DFT results

compound & symmetry & method & m$_h$ (∥ ab) [m0] \\
\hline
cobalt perchlorate & R-3 & r²SCAN+rVV10 & 7.4 \\